Computed values

Compound  Space group  Functional  Result
BeCN2  I-4m2  DFT-r2SCAN  unit-cell volume 75.81 Å³; number of atoms in the cell 8
ZrPd₄Te₅Se₅  P3m1, No. 156  rev-vdW-DF2  unit-cell volume 348.5 Å³; number of atoms in the cell 15
Li4H8O4IBr2Cl  Pm  DFT-PBEsol  unit-cell volume 250.8 Å³; number of atoms in the cell 20
LiTb₁₆P₁₅  Im3̄m, No. 229  DFT-PBEsol  unit-cell volume (64 atoms) 1434 Å³
copper indium diselenide (CuInSe₂)  P6₃/mmc, No. 194  DFT-PBE  unit-cell volume 220.6 Å³; number of formula units Z 2
ZrPdNiGe  F-43m  r2SCAN+rVV10  unit-cell volume (Z = 4) 242.6 Å³; volume per atom 15.16 Å³
Cs₂NpBr₄F₂  C2/m, No. 12  r2SCAN+U  unit-cell volume (18 atoms) 610.7 Å³; volume per atom 33.93 Å³
MgZn₃O₄  P4̄m2, No. 115  DFT-r2SCAN  unit-cell volume (8 atoms) 94.39 Å³; volume per atom 11.80 Å³
Zr3TiSe8  Immm  DFT-PBEsol  unit-cell volume (48 atoms) 1196 Å³
LiSmSb₂  I4/mmm, No. 139  DFT-r2SCAN  unit-cell volume 406.4 Å³; number of formula units Z 4
Ge₂Si₃  Imm2, No. 44  MACE-MPA-0 (machine-learned potential)  unit-cell volume 429.1 Å³; number of atoms in the cell 20
Mo₂Sn₃Sb  Fmm2, No. 42  DFT-r2SCAN  unit-cell volume 497.6 Å³; number of formula units Z 4
InAl₂Te₃  C2/m, No. 12  rVV10  unit-cell volume 806.3 Å³; number of formula units Z 4
NiTa₃S₆  P6₃22, No. 182  r2SCANh  unit-cell volume 348.0 Å³; number of atoms in the cell 20
Ba₂SrIn₃Ge₃H₃  R3, No. 146  MACE-MPA-0 (machine-learned potential)  unit-cell volume (hexagonal axes) 833.5 Å³; number of atoms in the cell 36; volume per atom 23.15 Å³
Ba₄Pt₂AuZn  P6̄m2, No. 187  DFT-r2SCAN  unit-cell volume 316.1 Å³; number of atoms in the cell 8
monoclinic nickel(II) tungstate  -  B3LYP  unit-cell volume (12 atoms) 131.9 Å³
Mg₂Cd₃Te₅  Imm2, No. 44  DFT-PBEsol  unit-cell volume 676.7 Å³; number of atoms in the cell 20
HfZrGe₂O₈  P4̄2m, No. 111  DFT-PBEsol  unit-cell volume 125.6 Å³; number of formula units Z 1; volume per atom 10.47 Å³
Sr₂NiFeN₂  P4₂/mnm, No. 136  DFT-r2SCAN  unit-cell volume (12 atoms) 205.7 Å³
Ta6PdRhPt4  I4/mmm  PET-MAD-S 1.6 (machine-learned potential)  unit-cell volume 384.8 Å³; number of formula units Z 2
Mg₂YGe₂  I4/mmm, No. 139  PET-OMat-S (machine-learned potential)  unit-cell volume 213.6 Å³; number of formula units Z 2; volume per atom 21.36 Å³
ZrO2  Pnma  SevenNet-0 (machine-learned potential)  unit-cell volume (12 atoms) 264.7 Å³; volume per atom 22.06 Å³
IrAuIn₂  Fm3̄m, No. 225  DFT-PBEsol  unit-cell volume (16 atoms) 285.2 Å³; volume per atom 17.82 Å³
Ca3PN  Pnma  DFT-HSE06  unit-cell volume 417.0 Å³; number of formula units Z 4
BaSrPb  F4̄3m, No. 216  DFT-HSE06  unit-cell volume 571.7 Å³; number of atoms in the cell 12; volume per atom 47.64 Å³
NaLaHfSnO₆  I4̄, No. 82  SevenNet-0 (machine-learned potential)  unit-cell volume (Z = 2) 267.5 Å³
Ca₆S₅  C2/m, No. 12  PET-MAD-S 1.6+D3(BJ) (machine-learned potential)  unit-cell volume (Z = 2) 538.0 Å³
CaCu₂AgZn₂  P3̄m1, No. 164  r2SCAN+rVV10  unit-cell volume (6 atoms) 102.0 Å³
RhNiAs  P4/nmm, No. 129  DFT-PBEsol  unit-cell volume (Z = 2) 77.37 Å³
Ag₂CuSn  Pmn2₁, No. 31  SevenNet-0 (machine-learned potential)  unit-cell volume (8 atoms) 142.3 Å³
TlSe-type InGaSe₂  I4/mcm, No. 140  DFT-r2SCAN  unit-cell volume 417.4 Å³; number of formula units Z 4